First-principles data

Q: What does r²SCAN give for MgNpS3 (space group P21/m)?
A: The mean electron mass is 11.00 electron masses.

Q: What does SevenNet-l3i5 (machine-learned potential) give for CaTaNO2 (space group P4mm)?
A: The volume is 13.5 Å³ per atom.

Task: estimate the HSE06 result for Ti2RuPdSb2 (space group I-42d).
Answer: calculated band gap 1.08 eV

Q: What does r²SCAN give for TbPd2Sn (space group Fm-3m)?
A: The bulk modulus is 119 GPa.

Q: What does r2SCAN+rVV10 give for Na3USe4 (space group Cmmm)?
A: The electron density of states mass is 6.0 m_e, the effective density of conduction states at 300 K is 3.7e+20 per cm³, the distance to the next conduction band of its spin is 0.03 eV, the hole mass is 3.4 m_e, the hole density of states mass is 8.3 m_e and the effective density of valence states at 300 K is 6e+20 per cm³.

Task: estimate the LDA result for the point defect N_{C} (site 1 of 3) in Nb2V2C3 (space group R3m) (on 1 of 12 sublattice sites) (remark: doubtful: it includes the strain energy of another functional's geometry).
Answer: substitution energy -1.85 eV

Q: What does PET-MAD-S 1.6 (machine-learned potential) give for PbSi3C2Ge2 (space group P-4m2)?
A: The volume is 16.6 Å³ per atom.

Task: estimate the r²SCAN result for Pd4CuAu (space group P4/mmm).
Answer: resistivity times mean free path along worst axis 10.2 ×10⁻¹⁶ Ω m²

Q: What does r2SCAN with HSE06 band edges give for the vanadium self-interstitial in brannerite-type ZnV2O6 (growth conditions giving the lowest defect formation energy) (remark: further charges may be stable)?
A: The formation energy with Fermi level at valence band top (charge +4) is -6.77 eV, the formation energy with Fermi level at valence band top (charge +3) is -4.83 eV and the formation energy with Fermi level at valence band top (charge +2) is -2.80 eV.

Q: What does r²SCAN give for TiRh6Ge (space group P4/mmm)?
A: The resistivity times mean free path along worst axis is 13.4 ×10⁻¹⁶ Ω m².

Task: estimate the r²SCAN result for YCu8Zn4 (space group I4/mmm).
Answer: nearest neighbours (Zn–Zn) 2.42 Å, nearest neighbours (Cu–Cu) 2.44 Å, nearest neighbours (Cu–Zn) 2.46 Å and nearest neighbours (Y–Cu) 3.05 Å

Q: What does PET-OMAD-S (machine-learned potential) give for TeO3 (space group R-3c) (+1.5% uniaxial strain along [0001])?
A: The mean lattice thermal conductivity at 300 K is 42.43 W/(m K), the lattice thermal conductivity across the c axis at 300 K is 36.45 W/(m K), the lattice thermal conductivity along the c axis at 300 K is 54.38 W/(m K) and the mean lattice thermal conductivity at 300 K with a single isotope of each element is 44.17 W/(m K).

Task: estimate the Boltzmann equation in r2SCAN result for Na2MgGeO4 (space group Pc).
Answer: share of the lattice thermal conductivity that is tunnelling between modes at 300 K by the Boltzmann equation in r2SCAN 5.83 %, ratio of the lattice thermal conductivity in r2SCAN at 300 K in the best direction to that in the worst 1.45, lattice thermal conductivity in r2SCAN at 300 K in the worst direction 6.23 W/(m K), mean width of the phonons, as a share of their frequency, in r2SCAN at 300 K 1.9 % and mean lattice thermal conductivity at 300 K by the Boltzmann equation in r2SCAN 7.45 W/(m K)

Task: estimate the r²SCAN result for Ag16Ta15TcO48 (space group P1).
Answer: energy of formation -2.16 eV per atom

Task: estimate the HSE06 result for the point defect La_{Ba} in brownmillerite Ba2In2O5 (remark: further charges may be stable).
Answer: transition level above valence band (+1/0) 2.17 eV and transition level below conduction band (+1/0) 0.02 eV

Q: What does HSE12 give for LiICl2 (space group P6_3/mmc)?
A: The calculated smallest direct gap is 2.452 eV and the hole mass (harmonic mean over directions) is 0.943 m_e.